DFT results

Calculations on LiAg2SbCl6 (#146) with DFT-r2SCAN yield a me* (DOS) of 2.4 m_0, an effective density of states at the conduction band edge at 300 K of 9.3e+19 per cm³, an energy separation to the next conduction band of 0.13 eV, a hole effective mass mh* of 5.1 m_0, a hole DOS mass mdh of 13 m_0 and a NV (300 K) of 1.2e+21 per cm³.

With r2SCAN+U and HSE06, we obtain for Ca2Cr2O5 (Ima2) a largest thickness-shear coupling k² of 1.4 %, a maximum effective transverse piezoelectric coefficient e31,f of 0.66 C m⁻² and a (e31,f²/ε)_max of 3.1 GPa.

Calculations on ZnGa6SiN8 (#111) with PET-MAD-S 1.6 (machine-learned potential) yield a lowest zone-center optical phonon frequency (negative if imaginary) of 148.1 1/cm, a mean κ_lat (T = 300 K) of 61.83 W/m·K, a κL perpendicular to c at 300 K of 62.65 W/m·K, a lattice thermal conductivity κL along c at 300 K of 60.20 W/m·K and a directionally averaged lattice thermal conductivity at 300 K without isotope scattering of 65.99 W/m·K.

Calculations on Zr4Ni2In5 (#10) with DFT-r2SCAN yield a G of 56.7 GPa, an elastic modulus of 143 GPa, a Poisson's ratio σ of 0.26, a ρ of 7.85 g cm⁻³, a bulk modulus of 101 GPa and a universal anisotropy index (5G_V/GR + KV/KR − 6) of 0.38.

With DFT-r2SCAN, we obtain for Sr3ScTi2O9 (#164) an elastic stiffness C11 of 292 GPa, an elastic stiffness C12 of 96.7 GPa, an elastic stiffness C13 of 104 GPa, an elastic stiffness C33 of 278 GPa, an elastic stiffness C44 of 105 GPa and an elastic stiffness C14 of -11.5 GPa.

With HSEsol, we obtain for Ru2Al3 (#139) a lowest zone-center optical phonon frequency (negative if imaginary) of 154.7 1/cm.

Calculations on YIr2Ga5 (Immm) with DFT-r2SCAN yield a density of states at the Fermi energy including spin-orbit interaction of 0.36 per eV per atom.

Calculations on CuAlS2(110) on top of HgCdTe2(112) [zincblende (110)] with r2SCAN+rVV10 with HSE06 band edges yield a valence band lineup (CuAlS2 measured from HgCdTe2) of -0.67 eV and a conduction band lineup (CuAlS2 measured from HgCdTe2) of 2.03 eV.

Calculations on Rb4K3AgF8 (#166) with DFT-r2SCAN yield a hull distance of 27 meV per atom, an E_coh of 3.62 eV per atom and a ρ of 3.76 g cm⁻³.

With r2SCAN+rVV10, we obtain for a-Se-As-Ge (17 at.% As and 10 at.% Ge, balance Se) (remark: a learned potential made the glass) an average Born effective charge of As of 1.71 e, an average Born effective charge of Ge of 2.44 e and an average Born effective charge of Se of -0.73 e.

With an independent-particle absorption spectrum (r2SCAN, shifted to HSE06's gap), we obtain for CdBeS2 (#33) (gap: HSE06, wavelength: 589, thickness: 500) a calculated energy of the absorption threshold above the fundamental gap of 0.07 eV, a n(589 nm) of 2.38 and a birefringence value (Δn) at λ = 589 nm of 0.059.

Calculations on V7Ru (#139) with DFT-r2SCAN yield an optical reflectance for 589 nm light of 61.61 %, a n(589 nm) of 3.662, an extinction coefficient κ (λ = 589 nm) of 4.053, a n(193 nm) of 0.709 and an extinction coefficient κ (λ = 193 nm) of 2.463.

With DFT-r2SCAN, we obtain for NaS2 (I-42d) an electron effective mass in the ab plane of 2.0 m_0 and an electron mass parallel to the c-axis of 3.7 m_0.

With DFT-r2SCAN, we obtain for Na4CaBi2 (I-42d) a calculated Kane energy parameter of the lowest vertical band-to-band transition of 3.46 eV.

As measured, Ca3(BO3)2 (R-3c) has a density of 3.1 g/cm³ (takedaite, measured specific gravity). Calculations on Ca3(BO3)2 (R-3c) with r2SCAN0 yield a calculated lowest direct bandgap of 7.95 eV, a ρ of 3.16 g cm⁻³ and an energy relative to competing phases of -56 meV per atom.

Calculations on BaTl2Se2O8 (#166) with DFT-PBEsol yield a formation energy of -1.27 eV per atom.